orthorhombic La₂ScGe₂ (Immm, #71) was studied in r2SCAN, where its average Bader charge of La equals 1.22 e, its average Bader charge of Sc equals 1.01 e and its average Bader charge of Ge equals -1.73 e.

Within r²SCAN+rVV10, RbTl3Br8 (C2/m) is found to have an average Bader charge of Rb of 0.87 e, an average Bader charge of Tl of 0.97 e and an average Bader charge of Br of -0.47 e.

Within r2SCAN, cubic FeCoIrGa (F4̄3m, #216) is found to have an average Bader charge of Fe of 0.65 e, an average Bader charge of Co of 0.08 e, an average Bader charge of Ir of -1.29 e and an average Bader charge of Ga of 0.56 e.

RbLiSO4 (P21/c) was studied in r2SCAN, where its average Bader charge of Rb equals 0.90 e, its average Bader charge of Li equals 0.91 e, its average Bader charge of S equals 4.09 e and its average Bader charge of O equals -1.47 e.

Within r²SCAN+rVV10, Nb4S9Br8 (I4mm) is found to have an average Bader charge of Nb of 1.93 e, an average Bader charge of S of -0.45 e and an average Bader charge of Br of -0.46 e.

Within r²SCAN+rVV10, orthorhombic Ba₂LuInSe₅ (Cmc2₁, #36) is found to have an average Bader charge of Ba of 1.46 e, an average Bader charge of Lu of 1.91 e, an average Bader charge of In of 1.10 e and an average Bader charge of Se of -1.19 e.

cubic Zr₂MoIr (Fm3̄m, #225) was studied in r2SCAN, where its average Bader charge of Zr equals 1.45 e, its average Bader charge of Mo equals -0.72 e and its average Bader charge of Ir equals -2.18 e.

Within r²SCAN+rVV10, monoclinic C₈H₆Cl₂HgN₄ (P2/c, #13) is found to have an average Bader charge of Hg of 0.97 e, an average Bader charge of C of 0.57 e, an average Bader charge of N of -1.29 e, an average Bader charge of H of 0.13 e and an average Bader charge of Cl of -0.58 e.

Within r2SCAN, CoSn2 (Cmce) is found to have an average Bader charge of Co of -0.41 e and an average Bader charge of Sn of 0.21 e.

monoclinic La₄Ti₃O₈S₄ (C2, #5) was studied in r2SCAN, where its average Bader charge of La equals 2.08 e, its average Bader charge of Ti equals 2.21 e, its average Bader charge of O equals -1.25 e and its average Bader charge of S equals -1.23 e.

hexagonal UCoAl₄ (P6̄2m, #189) was studied in r2SCAN, where its average Bader charge of U equals 1.00 e, its average Bader charge of Co equals -2.99 e and its average Bader charge of Al equals 0.50 e.

tetragonal ZrPd₆Cu (P4/mmm, #123) was studied in r2SCAN, where its average Bader charge of Zr equals 1.83 e, its average Bader charge of Pd equals -0.35 e and its average Bader charge of Cu equals 0.28 e.

Within r2SCAN, hexagonal MgHf₂Cu₆ (P6/mmm, #191) is found to have an average Bader charge of Mg of 1.58 e, an average Bader charge of Hf of 1.39 e and an average Bader charge of Cu of -0.73 e.

Within r²SCAN+rVV10, monoclinic BaAs₂ (P2₁/c, #14) is found to have an average Bader charge of Ba of 1.36 e and an average Bader charge of As of -0.68 e.

Within r2SCAN, orthorhombic ScMgCo (Cmcm, #63) is found to have an average Bader charge of Sc of 1.41 e, an average Bader charge of Mg of 0.33 e and an average Bader charge of Co of -1.74 e.

Within r2SCAN, KSc3Cr2O8(OH)6 (R-3m) is found to have an average Bader charge of K of 0.89 e, an average Bader charge of Sc of 2.18 e, an average Bader charge of Cr of 2.21 e, an average Bader charge of O of -1.11 e and an average Bader charge of H of 0.61 e.

monoclinic CeMn₂I₈ (C2/m, #12) was studied in r²SCAN+U+rVV10, where its average Bader charge of Ce equals 1.85 e, its average Bader charge of Mn equals 1.16 e and its average Bader charge of I equals -0.52 e.

tetragonal NbPd₂Ag (P4/mmm, #123) was studied in r2SCAN, where its average Bader charge of Nb equals 1.08 e, its average Bader charge of Pd equals -0.56 e and its average Bader charge of Ag equals 0.05 e.

Within r2SCAN, trigonal Cs₂Sb₂B₂O₇ (P3̄m1, #164) is found to have an average Bader charge of Cs of 0.86 e, an average Bader charge of Sb of 1.85 e, an average Bader charge of B of 2.44 e and an average Bader charge of O of -1.47 e.

orthorhombic NbPdCu₂ (Pmmn, #59) was studied in r2SCAN, where its average Bader charge of Nb equals 1.32 e, its average Bader charge of Pd equals -0.79 e and its average Bader charge of Cu equals -0.26 e.

Na4Pt3O8 (R-3m) was studied in r2SCAN, where its average Bader charge of Na equals 0.87 e, its average Bader charge of Pt equals 1.55 e and its average Bader charge of O equals -1.02 e.

monoclinic CuMgMn₃O₈ (C2/m, #12) was studied in r²SCAN+U, where its average Bader charge of Cu equals 1.35 e, its average Bader charge of Mg equals 1.77 e, its average Bader charge of Mn equals 1.94 e and its average Bader charge of O equals -1.12 e.

monoclinic Ag₃ThBr₂Cl₆ (C2/m, #12) was studied in r²SCAN+rVV10, where its average Bader charge of Ag equals 0.66 e, its average Bader charge of Th equals 2.61 e, its average Bader charge of Br equals -0.40 e and its average Bader charge of Cl equals -0.63 e.

tetragonal TiNbSb (I4/mmm, #139) was studied in r2SCAN, where its average Bader charge of Ti equals 1.14 e, its average Bader charge of Nb equals 0.30 e and its average Bader charge of Sb equals -1.44 e.

Within r²SCAN+rVV10, La3BiNTe (P21/m) is found to have an average Bader charge of La of 1.59 e, an average Bader charge of Bi of -1.69 e, an average Bader charge of N of -1.68 e and an average Bader charge of Te of -1.41 e.

Within r2SCAN, cubic Ba₄SrTa₃O₁₂ (Im3̄m, #229) is found to have an average Bader charge of Ba of 1.59 e, an average Bader charge of Sr of 1.54 e, an average Bader charge of Ta of 2.85 e and an average Bader charge of O of -1.37 e.

Within r2SCAN, LaHfPd4Al2 (P-6m2) is found to have an average Bader charge of La of 1.53 e, an average Bader charge of Hf of 1.78 e, an average Bader charge of Pd of -1.57 e and an average Bader charge of Al of 1.49 e.

Within r2SCAN, tetragonal Ni₉Zn₂Al (P4/mmm, #123) is found to have an average Bader charge of Ni of -0.30 e, an average Bader charge of Zn of 0.32 e and an average Bader charge of Al of 2.06 e.

Within r2SCAN, trigonal AuRhTeO₆ (P3̄1c, #163) is found to have an average Bader charge of Au of 1.25 e, an average Bader charge of Rh of 1.54 e, an average Bader charge of Te of 3.29 e and an average Bader charge of O of -1.01 e.

monoclinic AgGaOS (P2₁/c, #14) was studied in r2SCAN, where its average Bader charge of Ag equals 0.37 e, its average Bader charge of Ga equals 1.76 e, its average Bader charge of O equals -1.31 e and its average Bader charge of S equals -0.82 e.

Within r2SCAN, trigonal TiV₃Al₂C₂ (P3m1, #156) is found to have an average Bader charge of Ti of 1.37 e, an average Bader charge of V of 1.05 e, an average Bader charge of Al of -0.43 e and an average Bader charge of C of -1.83 e.

Within r2SCAN, Hf3Mn4Si4 (Immm) is found to have an average Bader charge of Hf of 1.54 e, an average Bader charge of Mn of 0.05 e and an average Bader charge of Si of -1.21 e.